crystal	space group	method	remark	result
C4H5ON2I	P-1	r2SCAN+rVV10	-	elastic stiffness C24 -1.6 GPa; elastic stiffness C25 2.2 GPa; elastic stiffness C26 -8.6 GPa; elastic stiffness C34 -1.0 GPa; elastic stiffness C35 -1.0 GPa; elastic stiffness C36 0.2 GPa
C$_{7}$H$_{5}$NdO$_{7}$S	P-1	r2SCAN+rVV10	-	elastic stiffness C44 15.5 GPa; elastic stiffness C55 26.0 GPa; elastic stiffness C66 15.7 GPa; elastic stiffness C14 6.9 GPa; elastic stiffness C15 5.8 GPa; elastic stiffness C16 2.7 GPa
O7 Si2 Sr1 Zr1	C2	r2SCAN	-	elastic stiffness C46 24.0 GPa
Co1 Cr1 Si1	Pnma	r2SCAN	-	elastic stiffness C44 141 GPa; elastic stiffness C55 128 GPa; elastic stiffness C66 152 GPa
Zr2Ru	P4/mmm	r2SCAN	-	elastic stiffness C11 282 GPa; elastic stiffness C12 77.9 GPa; elastic stiffness C13 87.5 GPa; elastic stiffness C33 206 GPa; elastic stiffness C44 65.9 GPa; elastic stiffness C66 51.1 GPa
Cd3 Cl8 In2	C2/m	r2SCAN+rVV10	-	elastic stiffness C44 5.3 GPa; elastic stiffness C55 8.5 GPa; elastic stiffness C66 0.3 GPa; elastic stiffness C15 -0.4 GPa; elastic stiffness C25 0.0 GPa; elastic stiffness C35 0.8 GPa
CuMnO3	P-1	r2SCAN+U	-	elastic stiffness C45 5.7 GPa; elastic stiffness C46 -7.1 GPa; elastic stiffness C56 -1.5 GPa
AgScZrSe4	Imma	r2SCAN+rVV10	-	elastic stiffness C11 104 GPa; elastic stiffness C12 45.1 GPa; elastic stiffness C13 58.8 GPa; elastic stiffness C22 92.7 GPa; elastic stiffness C23 61.2 GPa; elastic stiffness C33 82.4 GPa
SrNiAuGa2	P4/nmm	r2SCAN	-	elastic stiffness C11 128 GPa; elastic stiffness C12 53.5 GPa; elastic stiffness C13 63.6 GPa; elastic stiffness C33 102 GPa; elastic stiffness C66 19.6 GPa
C1 Nb1 Ti2	R-3m	r2SCAN	-	elastic stiffness C11 322 GPa; elastic stiffness C12 125 GPa; elastic stiffness C13 75.1 GPa; elastic stiffness C33 278 GPa; elastic stiffness C44 4.8 GPa; elastic stiffness C14 19.0 GPa
C20H26O16Zn2	P-1	r2SCAN+rVV10	-	elastic stiffness C44 18.7 GPa; elastic stiffness C55 4.8 GPa; elastic stiffness C66 17.9 GPa; elastic stiffness C14 4.0 GPa; elastic stiffness C15 1.5 GPa; elastic stiffness C16 1.7 GPa
F7 Gd1 Pt1	P2$_{1}$/c	r2SCAN	-	elastic stiffness C11 98.7 GPa; elastic stiffness C12 29.2 GPa; elastic stiffness C13 47.2 GPa; elastic stiffness C22 62.8 GPa; elastic stiffness C23 43.5 GPa; elastic stiffness C33 96.6 GPa
C$_{18}$H$_{8}$B$_{2}$N$_{4}$O$_{4}$	P-1	r2SCAN+rVV10	-	elastic stiffness C45 -2.5 GPa; elastic stiffness C46 1.1 GPa; elastic stiffness C56 1.0 GPa
Er3 Ru4 Si12	Cmce	r2SCAN	-	elastic stiffness C11 319 GPa; elastic stiffness C12 90.3 GPa; elastic stiffness C13 89.9 GPa; elastic stiffness C22 312 GPa; elastic stiffness C23 66.6 GPa; elastic stiffness C33 313 GPa
Ag1 F4 Na2	P2$_{1}$/c	r2SCAN	-	elastic stiffness C11 66.1 GPa; elastic stiffness C12 27.8 GPa; elastic stiffness C13 35.9 GPa; elastic stiffness C22 67.4 GPa; elastic stiffness C23 36.7 GPa; elastic stiffness C33 90.2 GPa
Pd5Pt4Zn4	I4/m	r2SCAN	-	elastic stiffness C16 -20.8 GPa
Ge1 Sn3 Zr5	P6$_{3}$/mcm	r2SCAN	-	elastic stiffness C11 227 GPa; elastic stiffness C12 72.5 GPa; elastic stiffness C13 59.8 GPa; elastic stiffness C33 212 GPa; elastic stiffness C44 75.8 GPa
Cu1 La3 N3	P4/mmm	r2SCAN	-	elastic stiffness C11 201 GPa; elastic stiffness C12 80.7 GPa; elastic stiffness C13 66.5 GPa; elastic stiffness C33 271 GPa; elastic stiffness C44 49.3 GPa; elastic stiffness C66 74.7 GPa
Rh3 Ru1 Si4 Y2	P-4m2	r2SCAN	-	elastic stiffness C11 286 GPa; elastic stiffness C12 121 GPa; elastic stiffness C13 102 GPa; elastic stiffness C33 262 GPa; elastic stiffness C44 96.3 GPa; elastic stiffness C66 134 GPa
Bi1 Sb2	Cm	r2SCAN+rVV10	-	elastic stiffness C11 46.8 GPa; elastic stiffness C12 13.7 GPa; elastic stiffness C13 29.1 GPa; elastic stiffness C22 93.4 GPa; elastic stiffness C23 36.6 GPa; elastic stiffness C33 72.8 GPa
C$_{12}$H$_{8}$N$_{2}$O$_{5}$	C2/c	r2SCAN+rVV10	-	elastic stiffness C11 15.1 GPa; elastic stiffness C12 11.1 GPa; elastic stiffness C13 15.9 GPa; elastic stiffness C22 18.2 GPa; elastic stiffness C23 8.4 GPa; elastic stiffness C33 21.4 GPa
La2RhSi2	C2/m	r2SCAN	-	elastic stiffness C44 51.9 GPa; elastic stiffness C55 38.5 GPa; elastic stiffness C66 47.6 GPa; elastic stiffness C15 8.5 GPa; elastic stiffness C25 -3.5 GPa; elastic stiffness C35 -2.6 GPa
ordered Hf$_{0.5}$Ti$_{0.5}$GeSb	P4mm	r2SCAN	-	elastic stiffness C11 198 GPa; elastic stiffness C12 68.7 GPa; elastic stiffness C13 54.2 GPa; elastic stiffness C33 221 GPa; elastic stiffness C44 82.4 GPa; elastic stiffness C66 108 GPa
Ag2Sn	I4/mmm	r2SCAN	elastically unstable	elastic stiffness C11 78.4 GPa; elastic stiffness C12 81.6 GPa; elastic stiffness C13 69.6 GPa; elastic stiffness C33 136 GPa; elastic stiffness C44 33.8 GPa; elastic stiffness C66 20.7 GPa